Simulation summary

## Sc2CSe [P63/mmc]
DFT (PBEsol) results
DOS within ~0.2 eV of EF: 0.111 states/eV per atom
shear modulus (VRH average): 88.26 GPa
VRH-averaged elastic modulus E: 214.2 GPa
C11: 233.4 GPa
C12: 67.72 GPa
C13: 67.52 GPa

## Co2Fe5Ni5 [C2/m]
EAM (force field) results
remark: doubtful: it relaxed to a cell whose proportions differ from the given one's by over 8%
min. optical phonon freq. at Γ (imag. as negative): 140.9 1/cm

## Mg₄Zn₃O₇ [R-3m], R-3m configuration, 43% heteroatomic pairs
r2SCAN meta-GGA results
total energy with respect to the R-3m configuration with 14% unlike-atom pairs: -1.883 meV/atom

## Na₄Ni(P₂O₇)F₂ [Imma]
r2SCAN+U results
net magnetization: 0.00 μ_B/atom

## Hf₂ZnN [P6₃/mmc]
r2SCAN meta-GGA results
formation energy per atom: -1.04 eV atom⁻¹

## tetradymite (Bi₂Te₂S) [R-3m], diffusion of interstitial Bi, ion charge: 3, path: the easiest
r2SCAN+rVV10 on a learned potential's paths results
migration barrier: 1.20 eV

## ordered LiGa₀.₅Al₀.₅Se₂ [I-42m]
r2SCAN meta-GGA results
electron band mass: 0.23 m_e

## TaRuAs(111) slab [F-43m], As-terminated, with Ru beneath, from the bulk band edges
HSE06 hybrid DFT results
valence band maximum below the vacuum level: 5.57 eV

## Fe₁₂As₅ [R32]
r2SCAN meta-GGA results
volume-normalised absorption cross-section of a small spherical particle in water over 400–700 nm: 15 μm²/μm³
volume-normalised absorption cross-section of a small spherical particle in water over 700–1350 nm: 4.4 μm²/μm³

## Ba₂CuGa₇ [P4mm]
r2SCAN meta-GGA results
mean Bader atomic volume of barium: 25.7 Å³
mean Bader atomic volume of copper: 18.4 Å³
mean Bader atomic volume of gallium: 21.1 Å³

## YbB2O4Cl [P-1]
r2SCAN meta-GGA results
absolute value of the spin moment μS at the Yb site (SOC included): 0.83 μ_B
total spin mag. moment incl. SO coupling: 0.91 μB per formula unit

## TiIrPtZn [F-43m]
r2SCAN meta-GGA results
imaginary part of the interband dielectric function at 3 eV: 23
imaginary part of the interband dielectric function at 5 eV: 11